## calcium cadmium oxide Ca4CdO5 [R-3m]
r2SCAN+rVV10 results
magnetic moment: 0.00 μB per formula unit

## Br2Ho2Si [R-3m]
r2SCAN+D4 results
remark: 4f moments left out
magnetic moment: 0.00 μB per formula unit

## Ti-Mo-Mn-Al compound TiMo2Mn4Al [R-3m]
r2SCAN results
magnetic moment: 0.00 μB per formula unit

## aluminum vanadium oxide AlV3O6 [R3]
SOGGA results
remark: not the ground state
magnetic moment: 6.00 μB per formula unit

## SbMnO3 [P63/mmc]
PBE results
remark: another spin order may be lower
magnetic moment: 3.98 μB per formula unit

## sodium beryllium phosphide NaBe4P3 [Amm2]
r2SCAN+rVV10 results
magnetic moment: 0.00 μB per formula unit

## Ca2NdTaO6 [Pc]
r2SCAN results
remark: 4f moments left out
magnetic moment: 0.00 μB per formula unit

## aluminum chromium tantalum oxide Al7CrTa16O48 [Cmmm]
r2SCAN results
magnetic moment: 5.00 μB per formula unit